r²SCAN with HSE06 band edges predicts that an YGa6/BeTe(001) Schottky contact (remark: this method failed its lab check) has an electron barrier height of 1.66 eV and a hole barrier height of 0.75 eV.
r²SCAN+rVV10 with HSE06 band edges predicts that P4/mmm MnIr(112) on Fm-3m UN2(110) (remark: this method failed a lab check: a barrier's change between two metals on one substrate) has an electron barrier height of 0.23 eV and a hole barrier height of 1.11 eV.